DFT results

Compound, Space group, Case, Theory, Remark, ΔHf (EF = E_VBM + Eg/2) [eV]
wurtz-kesterite SnCdAg2S4, -, "In_{Cd} center, in the growth environment that most promotes this defect", r2SCAN+rVV10 with HSE06 band edges, -, 0.27
Ba7ZrB6O18, "R-3, rhombohedral", "F_{O} center, at (0.04, 0.87, 0.17), Wyckoff 18f, defect E_form minimized over allowed chemical potentials", r2SCAN with HSE06 band edges, further charges may be stable, 0.46
BeCu2SiSe4, "I-42m, tetragonal", "P_{Si} center, in the growth environment that most promotes this defect", r2SCAN with HSE06 band edges, -, 2.10
diopside (MgCaSi2O6), -, "Vac_{O} center, at (0.14, 0.25, 0.68), Wyckoff 8f, defect E_form minimized over allowed chemical potentials", r2SCAN with HSE06 band edges, further charges may be stable, 1.07